DFT results

Task: estimate the DFT-r2SCAN result for B6P (boron subphosphide) (Pmna).
Answer: enthalpy of formation -0.12 eV/atom
Experiment gives B6P (R-3m) a formation enthalpy of -129.7 kJ/mol (298 K, from white phosphorus; uncertainty up to 25 kcal/mol; assumed Debye temperature used, vapour equilibrium).

Task: estimate the MACE-MPA-0 (machine-learned potential) result for La5Nb2O12 (C2/m).
Answer: min. optical phonon freq. at Γ (imag. as negative) 60.62 1/cm

Q: What does r²SCAN+rVV10 give for TaCs2Cl4F2 (C2/m)?
A: The ⟨V_Bader⟩(Cs) is 36.4 Å^3, the ⟨V_Bader⟩(Ta) is 11.6 Å^3, the ⟨V_Bader⟩(Cl) is 32.2 Å^3 and the ⟨V_Bader⟩(F) is 17.8 Å^3.

Q: What does DFT-r2SCAN give for Cr4WTi (F-43m)?
A: The G-modulus is 82.4 GPa, the E is 223 GPa, the transverse contraction ratio is 0.35, the density ρ is 9.35 g/cm³, the bulk modulus is 256 GPa and the elastic anisotropy index Aᵁ is 0.18.